First-principles data

DFT-r2SCAN gives GeMgNiO₄ (space group Imma) a total magnetic moment of 0.00 μB per formula unit.